Computed values

Task: estimate the r2SCAN meta-GGA result for 1T-VS<sub>2</sub>.
Answer: unit cell volume 55.47 Å³ and number of atoms in the cell 3